Computed values

Crystal; Space group; Case; Functional; Remark; Result; expt.
Rb3CuS2; R-3c; -; r2SCAN+rVV10; -; "electron density of states mass 0.44 m_e; effective density of conduction states at 300 K 7.3e+18 per cm³; distance to the next conduction band 1.06 eV; hole mass 14 m_e; hole density of states mass 14 m_e; effective density of valence states at 300 K 1.4e+21 per cm³"; -
Ba2CuZn2; C2/m; -; r²SCAN; -; resistivity times mean free path along worst axis 31.0 ×10⁻¹⁶ Ω m²; -
Sc2Zr4C3S3; C2/c; -; r²SCAN; -; "plasma frequency 3.71 eV; rms Fermi velocity 4.69 ×10⁵ m/s; resistivity times mean free path 17.6 ×10⁻¹⁶ Ω m²; lowest plasma frequency 1.06 eV; highest plasma frequency 4.50 eV; resistivity times mean free path along best axis 12.1 ×10⁻¹⁶ Ω m²"; -
Mn3Ge(10-11); P63/mmc; 9.0 Å thin film; HSE; -; calculated band gap 0.00 eV; bulk Mn3Ge (phase not stated): band gap = 0 eV (a metal, no gap)
InGaZnO4; P2/m; W substituting for In complexed with a Ga vacancy (W_{In}–V_{Ga}), alloy with ordered site occupancy; HSE; "W_In–v_Ga(0) can rearrange into a lower defect; W_In–v_Ga can rearrange into a lower defect; W_In(+3) may not be converged; v_Ga can rearrange into a lower defect"; binding energy (positive if they attract) (W_In(+3) + v_Ga(-3) → W_In–v_Ga(0)) 3.10 eV; -
Sc3AsS2Se4; Cm; +2.25% axial strain along [010] at fixed cross-section; HSE06+D3(BJ); -; lowest optical phonon at the zone centre (negative if imaginary) 67.45 cm⁻¹; -
BaLaCu2O4; Pmma; -; HSE; -; formation energy -2.05 eV per atom; -
HfV3In2C2(11-20); P3m1; 6.1 Å thin film; HSE; doubtful: it includes the strain energy of another functional's geometry; surface energy 2.11 J/m²; -
Fr2CuAgTiS4; C222; +2% axial strain along [010] at fixed cross-section; GGA-PBEsol; -; "lowest optical phonon at the zone centre (negative if imaginary) 19.10 cm⁻¹; mean electronic relative permittivity 5.529; long-wavelength refractive index (mean over directions) 2.352"; -
BiSb3Te6; R-3m; Bi interstitial (Bi_{i}), in the growth environment that most promotes this defect; r2SCAN+rVV10 with HSE06 band edges; further charges may be stable; formation energy with Fermi level in mid gap 1.96 eV; -
NbFePt3; C2/c; -; r²SCAN; -; "field gradient Vzz (Nb) 3.05 ×10²¹ V/m²; field gradient's asymmetry (Nb) 0.56; quadrupole coupling size (Nb) 23.6 MHz; highest NQR line (Nb) 3.83 MHz; field gradient Vzz (Fe) -4.61 ×10²¹ V/m²; field gradient's asymmetry (Fe) 0.48"; -
Ag3SbS2Se2; C2; -; r²SCAN; -; "lattice constant a 13.07 Å; lattice constant b 5.900 Å; lattice constant c 5.977 Å"; -
Co2TiO4; Imma; -; HSE; -; calculated least direct gap 2.32 eV; -
L12 Sc3In; -; single silicon impurity atom; r²SCAN; "it replaces In; with a chemical potential of -1.46 eV for the replaced atom"; heat of solution from its element -1.38 eV; -
LiSc2Os(110); Fm-3m; -; r2SCAN+rVV10; -; work function 3.78 eV; -
Ca2HfO4; Pbam; -; a photodiode's simulation (drift-diffusion, with HSE06's gap and AMSET on r2SCAN's bands); for evenly absorbed light, since the calculation absorbs none; "photodiode bandwidth 1.50 GHz; saturation current density 888.3 A/cm²"; -